Compound & Symmetry & Functional & Result \\
\hline
monoclinic Ga5N2As3 & C2 & DFT-PBEsol & cell volume V 345.5 Å³; number of formula units Z 2; volume per atom 17.27 Å³ \\
tetragonal In4As2PSb & I-4 & DFT-PBEsol & cell volume V 463.2 Å³; number of formula units Z 2 \\
hexagonal Mg3N2 & P63/mmc & DFT-r2SCAN & cell volume V (10 atoms) 125.1 Å³ \\
tetragonal HfZr3O8 & P-4m2 & DFT-PBE & cell volume V 137.6 Å³; number of formula units Z 1; volume per atom 11.47 Å³ \\
wurtzite AlN & P63mc & r2SCAN+D4 & cell volume V 41.28 Å³; number of formula units Z 2 \\
rooseveltite (BiAsO4) & - & DFT-r2SCAN & cell volume V 323.8 Å³; number of formula units Z 4; volume per atom 13.49 Å³ \\
KNaLiRhH6 & F-43m & DFT (LDA) & cell volume V 403.5 Å³; number of atoms in the cell 40; volume per atom 10.09 Å³ \\
trigonal ordered Cd0.75Zn0.25Se & P3m1 & PET-OMat-S (machine-learned potential) & cell volume V (8 atoms) 226.5 Å³ \\
K2AgNbS4 & Fddd & PET-MAD-S 1.6 (machine-learned potential) & cell volume V (Z = 8) 1784 Å³; volume per atom 27.87 Å³ \\
orthorhombic CrO3 & Ama2 & DFT (LDA) & cell volume V 210.1 Å³; number of formula units Z 4 \\
monoclinic MgCdVO4 & Cm & PET-OMat-S (machine-learned potential) & cell volume V 180.0 Å³; number of atoms in the cell 14 \\
low quartz (SiO2) & - & PW91 & cell volume V 115.1 Å³; number of formula units Z 3 \\